DFT results

At the BEEF-vdW level, Sc8AsPBi6 (space group Immm) (+1% biaxial strain in the (100) plane, other dimensions held) shows a density of states within about 0.4 eV of the Fermi level of 0.316 states/eV per atom, an energy relative to the unstrained cell of 2.147 meV/atom and a mean in-plane stress, positive in tension of 1.341 GPa.
According to r²SCAN+U ΔSCF, scaled to measurement, Gd₃Si₂O₆Cl₅ (space group C2/m, no. 12) has an estimated energy of Ce³⁺'s lowest 4f-5d absorption of 3.57 eV.